Simulation summary

MGGAC run on HfCrAs (P-62m) finished: calculated band gap = 0.00 eV